First-principles data

formula, space group, method, elastic modulus c44 [GPa], elastic modulus c55 [GPa], elastic modulus c66 [GPa]
Ti4Mo2Si5, Ibam, r²SCAN, 117, 133, 124